## hexagonal WO₃ (No. 191)
r2SCAN meta-GGA results
volume of the unit cell: 179.2 Å³
number of atoms in the cell: 12
volume per atom: 14.93 Å³

## MgO (Fm-3m)
CHGNet 0.3.0 (machine-learned potential) results
volume of the unit cell (8 atoms): 77.13 Å³

## BaAg2 (Cmmm)
BEEF-vdW results
conventional cell volume (6 atoms): 188.6 Å³
volume per atom: 31.43 Å³

## FeSi-type RuSi (No. 198)
r2SCAN meta-GGA results
unit cell volume (Z = 4): 104.1 Å³

## orthorhombic Mg₃Pt₄Cd (No. 69)
r2SCAN meta-GGA results
unit cell volume: 508.1 Å³
number of formula units Z: 4

## Cu3Sn4 (C2/m)
HSE06 hybrid DFT results
unit cell volume: 279.9 Å³
number of atoms in the cell: 14

## SrAlInSnO6 (R3)
r2SCAN meta-GGA results
unit cell volume (hexagonal axes, 30 atoms): 365.4 Å³
volume per atom: 12.18 Å³

## trigonal CsGeSbI₆ (No. 149)
r2SCAN meta-GGA results
unit cell volume (9 atoms): 455.8 Å³
volume per atom: 50.65 Å³

## AgCuAl2Te4 (I-4)
r2SCAN meta-GGA results
volume of the conventional unit cell (Z = 2): 463.8 Å³
volume per atom: 28.99 Å³

## hexagonal Ti₂NiAl₃ (No. 194)
DFT (PBE) results
unit cell volume (Z = 2): 180.0 Å³

## NiAgIn (P3m1)
DFT (PBEsol) results
volume of the conventional unit cell (6 atoms): 93.90 Å³

## LiCeRu (Pnma)
r2SCAN meta-GGA results
unit cell volume (Z = 4): 235.7 Å³

## BiMgPuO6 (P-31c)
r2SCAN meta-GGA results
cell volume: 246.6 Å³
number of atoms in the cell: 18
volume per atom: 13.70 Å³

## hexagonal YSH (No. 187)
r2SCAN meta-GGA results
volume of the conventional unit cell: 45.49 Å³
number of formula units Z: 1

## tetragonal Fe₂Pd₉Au (No. 123)
r2SCAN meta-GGA results
cell volume V (12 atoms): 177.2 Å³
volume per atom: 14.77 Å³

## tetragonal Yb₂IrIn₈ (No. 123)
r2SCAN meta-GGA results
cell volume V (11 atoms): 257.6 Å³

## tetragonal CaRhFeP₂ (No. 119)
DFT (PBEsol) results
cell volume V: 145.9 Å³
number of formula units Z: 2

## tetragonal ZrAu₂ (No. 139)
PET-OMat (a learned potential that was trained on PBE), at its own relaxed structure and not DFT's results
unit cell volume (6 atoms): 114.2 Å³

## monoclinic Ni₄Al₂BiSb (No. 6)
optB88-vdW results
volume of the conventional unit cell: 126.3 Å³
number of atoms in the cell: 8

## trigonal KScMo₂O₈ (No. 164)
r2SCAN meta-GGA results
unit cell volume (12 atoms): 208.3 Å³
volume per atom: 17.36 Å³

## Ag2SiTe3 (Cmc21)
DFT (PBEsol) results
unit-cell volume: 705.8 Å³
number of atoms in the cell: 24
volume per atom: 29.41 Å³

## wurtz-kesterite Li₂ZnSnS₄
r2SCAN meta-GGA results
conventional cell volume (16 atoms): 342.9 Å³

## MoAl5 (P321)
HSE06 hybrid DFT results
conventional cell volume: 910.5 Å³
number of atoms in the cell: 60

## RuCo3Ni2 (Amm2)
r2SCAN meta-GGA results
conventional cell volume: 134.9 Å³
number of atoms in the cell: 12

## zinc-blende CdTe (F-43m)
DFT (PBEsol) results
cell volume V: 275.2 Å³
number of formula units Z: 4
volume per atom: 34.40 Å³

## rhombohedral Mn(AsF₆)₂ (No. 148)
r2SCAN+U+rVV10 results
volume of the unit cell (hexagonal axes, Z = 3): 553.5 Å³
volume per atom: 12.30 Å³

## orthorhombic HfTi₂Cr (No. 71)
MS0 results
unit-cell volume (Z = 2): 133.6 Å³
volume per atom: 16.70 Å³

## cubic TiTaZn₄ (No. 216)
r2SCAN meta-GGA results
conventional cell volume: 350.9 Å³
number of formula units Z: 4

## tetragonal CaZn₃Ge (No. 99)
HSE06 hybrid DFT results
unit-cell volume: 96.23 Å³
number of formula units Z: 1
volume per atom: 19.25 Å³

## Zr5Ti3Pd2Au2 (Imm2)
PET-OMat-S (machine-learned potential) results
unit-cell volume: 464.1 Å³
number of formula units Z: 2
volume per atom: 19.34 Å³

## monoclinic CuCo₂FeS₄ (No. 5)
r2SCANh results
cell volume: 590.7 Å³
number of formula units Z: 4
volume per atom: 18.46 Å³

## monoclinic La₄Y₂Ge₃Se₃ (No. 12)
DFT (PBEsol) results
unit-cell volume (24 atoms): 650.4 Å³